DFT results

compound & symmetry & system & method & remark & result \\
\hline
BiGaGe2Te5 & Cm, No. 8 & - & optB88-vdW & doubtful: it includes the strain energy of another functional's geometry & formation energy from the elements -0.10 eV per atom \\
Mn2RuTe6 & P-31m & - & r2SCAN+rVV10 & - & main component V_zz of the EFG tensor at Mn 0.05 ×10²¹ V/m²; EFG asymmetry parameter η at the Mn site 0.00; size of the Mn NMR quadrupolar coupling C_Q 0.410 MHz; highest nuclear quadrupole resonance frequency of manganese 0.123 MHz; main component V_zz of the EFG tensor at Ru 0.68 ×10²¹ V/m²; EFG asymmetry parameter η at the Ru site 0.00 \\
amorphous Nd0.7Al0.3O1.09N0.27 on InGaSb2 & - & - & dielectric-dependent PBE0 & a learned potential made the glass; this method failed its lab check; 4f levels left out & calculated electronic band gap of the insulating layer 3.964 eV \\
AlPt2Sc & Pmmm, No. 47 & - & r²SCAN & - & shortest Pt–Al bond length 2.63 Å; shortest Sc–Pt bond length 2.89 Å \\
strontium indium sulfide & Cmcm, No. 63 & - & r²SCAN & - & energy spacing of the two uppermost valence bands 0.00 eV \\
O3PdSr & Cmcm, No. 63 & temperature: 300 K & r²SCAN & - & third-order anharmonic force in classically sampled thermal configurations as a percent of the harmonic force 14; 100 × τ_4ph⁻¹/τ_total⁻¹ for heat-carrying modes 5; coherences' conductivity κ_C as a percentage of total lattice thermal conductivity 1 \\
Au2SbSc & P4/mmm, No. 123 & - & GGA-PBEsol & without LO-TO splitting & highest optical phonon frequency at Γ 227 cm^-1 \\
AlB12H12 & P-1, No. 2 & - & r2SCAN+rVV10 & - & average electron effective mass 6.80 m0 \\
K2Cd(SeO3)2 & R-3m & In on Cd's site, in the growth that favours it most & r2SCAN with HSE06 band edges & further charges may be stable & E_form at the VBM (q = +1) -2.34 eV \\
K2Ni2Se4U & P-1, No. 2 & - & r²SCAN & - & total magnetic moment per atom 0.00 μB/atom \\
ThCr2Si2-type As2BaPd2 & I4/mmm, No. 139 & - & GGA-PBE & - & formation energy from the elements -0.76 eV per atom \\
FeO6RuSr & P312, No. 149 & temperature: 600 K & r2SCAN+U & - & third-order anharmonic force in classically sampled thermal configurations as a percent of the harmonic force 23; 100 × τ_4ph⁻¹/τ_total⁻¹ for heat-carrying modes 12; coherences' conductivity κ_C as a percentage of total lattice thermal conductivity 10 \\
Nb2V3B6 & Cmmm & - & r²SCAN & - & mean atomic volume 9.6 Å3/atom \\
As2Ba2CuO8 & C2/m, No. 12 & - & r²SCAN & - & mean atomic volume 17.3 Å3/atom \\
bulk 2H-tungsten diselenide & - & nickel diffusing interstitially, charge state 0 & r²SCAN & - & E_mig within the (0 0 1) plane 1.21 eV; three-dimensional diffusion barrier (upper limit) 2.80 eV \\
zirconium nitride fluoride & R-3m, No. 166 & - & r2SCAN shifted to the HSE06 gap & - & direct absorption onset at α = 1 μm⁻¹ 3.55 eV; calculated onset energy in excess of the band gap E_g 0.36 eV; direct absorption onset at α = 10 μm⁻¹ 4.50 eV; direct optical absorption coefficient α at λ = 589 nm 0.00 per μm; theoretical maximum power conversion efficiency of a 0.5 μm thick solar cell from direct absorption 1.7 % \\